Calculations on monoclinic TiP<sub>2</sub>O<sub>7</sub> (titanium(IV) pyrophosphate) in Pc with r2SCAN+rVV10 yield a density of 2.80 g/cm³, an energy above competing phases of 116 meV/atom and a cohesive energy of 5.80 eV/atom. As measured, TiP2O7 (cubic, Pa-3) has a density of 3.106 g/cm³ (x-ray data).
With DFT (r2SCAN), we obtain for tetragonal Pt<sub>5</sub>Li in P4/mmm a density of 18.46 g/cm³, a mean distance to the nearest neighbour of 2.709 Å, a lattice constant a of 2.744 Å, a lattice constant c of 11.74 Å and a mean distance from the Pt site to its 12 nearest neighbours of 2.763 Å.
Calculations on trigonal Al<sub>15</sub>CrN<sub>16</sub> in P3m1 with DFT (r2SCAN) yield a density of 3.37 g/cm³, an energy above competing phases of 57 meV/atom and a cohesive energy of 5.71 eV/atom.
Calculations on cubic HfGe<sub>5</sub>N<sub>8</sub> in F-43m with DFT (r2SCAN) yield a density of 7.357 g/cm³, a mean distance to the nearest neighbour of 1.965 Å, a lattice constant a of 8.388 Å, a mean distance from Ge to its 4 nearest neighbours of 1.983 Å and a mean distance from Hf to its 4 nearest neighbours of 2.010 Å.
Calculations on monoclinic Ta<sub>51</sub>Ge<sub>14</sub> in P2 (without spin polarization) with DFT (r2SCAN) yield a density of 14.98 g/cm³, a cohesive energy of 7.29 eV/atom and a states at Fermi level of 0.58 per eV per atom.
With DFT (r2SCAN), we obtain for Zn2Al3InO8 in R-3m a density of 5.274 g/cm³, a mean distance to the nearest neighbour of 1.943 Å, a lattice constant a of 5.784 Å, a lattice constant c of 14.82 Å, a mean distance from Al to its 6 nearest neighbours of 1.932 Å and a mean distance from In to its 6 nearest neighbours of 2.118 Å.
Calculations on glassy TiO<sub>2</sub>–Nb<sub>2</sub>O<sub>5</sub>–Al<sub>2</sub>O<sub>3</sub>–La<sub>2</sub>O<sub>3</sub> (73.4 mol% TiO<sub>2</sub>, 12 mol% Nb<sub>2</sub>O<sub>5</sub>, 8.9 mol% Al<sub>2</sub>O<sub>3</sub>, 5.7 mol% La<sub>2</sub>O<sub>3</sub>) with r2SCAN+rVV10 (remark: a learned potential made the glass) yield a density of 4.372 g/cm³, a Young's modulus of 119.045 GPa, a mean coordination of the cations of 5.845, a mean bond length of 2.019 Å and a formation energy of -3.252 eV/atom.
Calculations on orthorhombic ZrAsTe in Immm with r2SCAN+D4 yield a density of 6.82 g/cm³, an energy above competing phases of -9 meV/atom and a states at Fermi level of 0.11 per eV per atom.
Calculations on tetragonal KRuO<sub>3</sub> in P4/mmm with DFT (r2SCAN) yield a density of 5.397 g/cm³, a mean distance to the nearest neighbour of 2.091 Å, a lattice constant a of 3.854 Å, a lattice constant c of 3.898 Å and a mean distance from the Ru site to its 5 nearest neighbours of 1.931 Å.
Calculations on LaMn4S8 in R-3m with DFT (r2SCAN) yield a density of 3.51 g/cm³.
Calculations on glassy Ta<sub>2</sub>O<sub>5</sub>–SiO<sub>2</sub>–HfO<sub>2</sub> (34.2 mol% Ta<sub>2</sub>O<sub>5</sub>, 47 mol% SiO<sub>2</sub>, 18.8 mol% HfO<sub>2</sub>) with r2SCAN+rVV10 (remark: a learned potential made the glass; the cells have voids) yield a density of 5.74 g/cm³.
Calculations on monoclinic Na<sub>3</sub>Cu<sub>3</sub>O<sub>4</sub> in C2/m with r2SCAN+U yield a density of 4.44 g/cm³.
With DFT (r2SCAN), we obtain for monoclinic MgZn<sub>2</sub>Se<sub>3</sub> in Cc a density of 4.55 g/cm³, an energy above competing phases of 12 meV/atom and a cohesive energy of 3.08 eV/atom.
With r2SCAN+rVV10, we obtain for amorphous Al42Hf36Y22 oxide (remark: a learned potential made the glass) a density of 6.23 g/cm³.
With DFT (r2SCAN), we obtain for trigonal AuGeNbO<sub>5</sub> in P-3 a density of 7.67 g/cm³, an energy above competing phases of 92 meV/atom and a cohesive energy of 5.36 eV/atom.
Calculations on orthorhombic HfTaN<sub>3</sub> in Pnma with HSE06+D3 yield a density of 13.13 g/cm³ and an energy above competing phases of 30 meV/atom.